Simulation summary

Calculations on holes in Y2ZnO4 [C2/m] with HSE06 + spin-orbit coupling yield a Seebeck coefficient at 600 K and a carrier concentration of 1e+18 cm⁻³ of 686 μV K⁻¹, a Seebeck coefficient at 600 K and a carrier concentration of 1e+19 cm⁻³ of 488 μV K⁻¹, a Seebeck coefficient at 600 K and a carrier concentration of 1e+20 cm⁻³ of 293 μV K⁻¹ and a Seebeck coefficient at 600 K and a carrier concentration of 1e+21 cm⁻³ of 124 μV K⁻¹.

With r²SCAN + spin-orbit coupling, we obtain for conduction electrons in GeSb2Te4 [R3m] (remark: The undoped crystal's own electrons and holes change the coefficient by 10 μV/K or more up to 10¹⁹ per cm³ at 300 K, up to 10²⁰ at 600 K and up to 10²⁰ at 900 K, and the second set's often at heavier doping and lower temperature too. Those values, of which some even have their sign reversed, hang on the overlap, and on giving electrons and holes the same relaxation time. r2SCAN can close a real gap. HSE06 gives these bands no gap) a Seebeck coefficient at 600 K and a carrier concentration of 1e+18 cm⁻³ of 40 μV K⁻¹, a Seebeck coefficient at 600 K and a carrier concentration of 1e+19 cm⁻³ of 21 μV K⁻¹, a Seebeck coefficient at 600 K and a carrier concentration of 1e+20 cm⁻³ of -92 μV K⁻¹ and a Seebeck coefficient at 600 K and a carrier concentration of 1e+21 cm⁻³ of -94 μV K⁻¹.

Calculations on electrons in Ba3Ga2Ge4O14 [P321] with HSE06 + spin-orbit coupling yield a Seebeck coefficient at 600 K and a carrier concentration of 1e+18 cm⁻³ of -456 μV K⁻¹, a Seebeck coefficient at 600 K and a carrier concentration of 1e+19 cm⁻³ of -262 μV K⁻¹ and a Seebeck coefficient at 600 K and a carrier concentration of 1e+20 cm⁻³ of -100 μV K⁻¹.

With r²SCAN + spin-orbit coupling, we obtain for electrons in PtOF2 [Pca21] (remark: The undoped crystal's own electrons and holes change the coefficient by 10 μV/K or more up to 10¹⁸ per cm³ at 600 K and up to 10¹⁹ at 900 K, and the second set's often at heavier doping and lower temperature too. Those values hang on the gap, and on giving electrons and holes the same relaxation time. r2SCAN usually makes a gap too narrow. HSE06 gives these bands a gap of 2.24 eV) a Seebeck coefficient at 600 K and a carrier concentration of 1e+18 cm⁻³ of -673 μV K⁻¹, a Seebeck coefficient at 600 K and a carrier concentration of 1e+19 cm⁻³ of -488 μV K⁻¹, a Seebeck coefficient at 600 K and a carrier concentration of 1e+20 cm⁻³ of -293 μV K⁻¹ and a Seebeck coefficient at 600 K and a carrier concentration of 1e+21 cm⁻³ of -126 μV K⁻¹.

Calculations on electrons in Ti7Sn3O20 [Cmmm] with HSE06 + spin-orbit coupling yield a Seebeck coefficient at 600 K and a carrier concentration of 1e+18 cm⁻³ of -611 μV K⁻¹, a Seebeck coefficient at 600 K and a carrier concentration of 1e+19 cm⁻³ of -414 μV K⁻¹, a Seebeck coefficient at 600 K and a carrier concentration of 1e+20 cm⁻³ of -222 μV K⁻¹ and a Seebeck coefficient at 600 K and a carrier concentration of 1e+21 cm⁻³ of -78 μV K⁻¹.

Calculations on conduction electrons in SrZr(PO4)2 [P-1] with HSE06 + spin-orbit coupling (remark: The electrons are so heavy that they may hop rather than move in bands, which the calculation assumes) yield a Seebeck coefficient at 600 K and a carrier concentration of 1e+18 cm⁻³ of -783 μV K⁻¹, a Seebeck coefficient at 600 K and a carrier concentration of 1e+19 cm⁻³ of -584 μV K⁻¹, a Seebeck coefficient at 600 K and a carrier concentration of 1e+20 cm⁻³ of -386 μV K⁻¹ and a Seebeck coefficient at 600 K and a carrier concentration of 1e+21 cm⁻³ of -188 μV K⁻¹.

Calculations on conduction electrons in CsZn2(BO3)Cl2 [R32] with r²SCAN + spin-orbit coupling yield a Seebeck coefficient at 600 K and a carrier concentration of 1e+18 cm⁻³ of -492 μV K⁻¹, a Seebeck coefficient at 600 K and a carrier concentration of 1e+19 cm⁻³ of -297 μV K⁻¹ and a Seebeck coefficient at 600 K and a carrier concentration of 1e+20 cm⁻³ of -123 μV K⁻¹.

With r²SCAN + spin-orbit coupling, we obtain for holes in Rb2U3O8(TeO3)2 [P-1] a Seebeck coefficient at 600 K and a carrier concentration of 1e+18 cm⁻³ of 710 μV K⁻¹, a Seebeck coefficient at 600 K and a carrier concentration of 1e+19 cm⁻³ of 512 μV K⁻¹, a Seebeck coefficient at 600 K and a carrier concentration of 1e+20 cm⁻³ of 314 μV K⁻¹ and a Seebeck coefficient at 600 K and a carrier concentration of 1e+21 cm⁻³ of 114 μV K⁻¹.